First-principles data

Formula & Symmetry & Case & Functional & Cell volume per atom [Å3/atom] \\
\hline
PtFeW$_2$ & P4/mmm & - & r2SCAN & 14.6 \\
Cu$_2$La$_2$Ba$_2$Se$_3$S$_3$ & Pm & +3% (001) biaxial strain & r2SCAN & 29.1 \\